Computed values

| Compound | Symmetry | Functional | Result |
|---|---|---|---|
| Zr$_{2}$PuLi$_{2}$Se$_{6}$ | C2/m, monoclinic | r²SCAN | sizes of spin moments (with spin-orbit coupling, Pu) 4.71 μB; sizes of spin moments (with spin-orbit coupling, Zr) 0.20 μB |
| TaTi$_{2}$Sc | P4/mmm, tetragonal | r²SCAN | sizes of spin moments (with spin-orbit coupling, Sc) 0.32 μB; net spin moment (with spin-orbit coupling) 1.04 μB per formula unit |
| Cr$_{2}$Ba$_{3}$SbO$_{9}$ | Ama2, orthorhombic | r2SCAN+U | sizes of spin moments (with spin-orbit coupling, Cr) 2.11 μB; net spin moment (with spin-orbit coupling) 5.00 μB per formula unit |
| Sn$_{3}$La$_{5}$ | I4/mcm, tetragonal | r²SCAN | sizes of spin moments (with spin-orbit coupling, La) 0.33 μB; net spin moment (with spin-orbit coupling) 3.47 μB per formula unit |
| Rh$_{3}$Mn$_{2}$Sb | P-3m1, trigonal | r²SCAN | sizes of spin moments (with spin-orbit coupling, Mn) 4.00 μB; net spin moment (with spin-orbit coupling) 9.99 μB per formula unit |
| CoPaLi$_{2}$H$_{8}$ | P2/m, monoclinic | r²SCAN | sizes of spin moments (with spin-orbit coupling, Pa) 0.85 μB; sizes of spin moments (with spin-orbit coupling, Co) 0.54 μB; net spin moment (with spin-orbit coupling) 1.88 μB per formula unit |
| MnPuCl6 | C2/m | r2SCAN+U+rVV10 | sizes of spin moments (with spin-orbit coupling, Mn) 4.45 μB; sizes of spin moments (with spin-orbit coupling, Pu) 3.70 μB |
| trirutile Ta$_{2}$CoO$_{6}$ | - | r2SCAN+U | sizes of spin moments (with spin-orbit coupling, Co) 2.62 μB |
| PuTl$_{2}$O$_{2}$Cl$_{4}$ | C2/m, monoclinic | r2SCAN+U | sizes of spin moments (with spin-orbit coupling, Pu) 1.50 μB; net spin moment (with spin-orbit coupling) 1.87 μB per formula unit |
| VW3Se8 | P-6m2 | r2SCAN+rVV10 | sizes of spin moments (with spin-orbit coupling, V) 1.02 μB; net spin moment (with spin-orbit coupling) 0.98 μB per formula unit |